First-principles data

With HSE06, we obtain for Ba2BiNbO6 (R-3) a net spin moment of 0.00 Bohr magnetons per atom. Calculations on NiOsSe4 (No. 14) with r²SCAN yield an atomic volume of 18.1 Å³ per atom. With r²SCAN, we obtain for NiPt2Al2 (No. 83) a calculated density of 12.28 g/cm^3, an energy relative to competing phases of 122 meV per atom, a cohesive energy (E_coh) of 5.42 eV atom⁻¹ and a DOS(E_F) of 0.48 per eV per atom. With r²SCAN, we obtain for NiMn(CN)4 (No. 71) a calculated density of 2.32 g/cm^3, an energy relative to competing phases of 249 meV per atom and a cohesive energy (E_coh) of 5.63 eV atom⁻¹. Calculations on zinc titanium nitride (No. 186) with HSE06 yield a computed VBM–CBM gap of 2.07 eV. With r²SCAN, we obtain for In2SiTe5 (No. 44) a calculated density of 5.24 g/cm^3, an energy relative to competing phases of 49 meV per atom and a cohesive energy (E_coh) of 2.89 eV atom⁻¹. Calculations on Bi3SbBrCl3 (C2/m) with r2SCAN+rVV10 yield a formation energy of -0.71 eV atom⁻¹. With r2SCAN+U, we obtain for CsCrO2 (No. 33) a computed E_g (direct) of 0.68 eV.